Simulation summary

We ran r2SCAN on tetragonal Ba2Cu2LaO8V in P4/mmm (remark: has imaginary modes; may be too low, without LO-TO splitting) and found that its highest phonon frequency is 735 cm-1.

We ran r²SCAN+rVV10 on rhombohedral AlBiCdTe in R3m and found that its highest phonon frequency is 313 cm-1, its highest longitudinal phonon frequency at gamma is 312 cm-1, its mean phonon frequency is 136 cm-1, its Debye temperature of the mean phonon frequency is 261 K, its widest phonon gap is 109 cm-1 and its zero point energy is 25.3 meV/atom.

We ran r2SCAN on YO in R-3m (remark: may be too low, without LO-TO splitting) and found that its highest phonon frequency is 598 cm-1.

When triclinic Rb2UO2Cl4·2H2O in P-1 is calculated with r2SCAN, the highest phonon frequency is 3755 cm-1, the highest longitudinal phonon frequency at gamma is 3755 cm-1, the mean phonon frequency is 587 cm-1, the Debye temperature of the mean phonon frequency is 1126 K, the widest phonon gap is 2017 cm-1 and the zero point energy is 109.2 meV/atom.